According to r2SCAN, Mg3Ta2O8 (C2/c) has an ε_s of 11.2.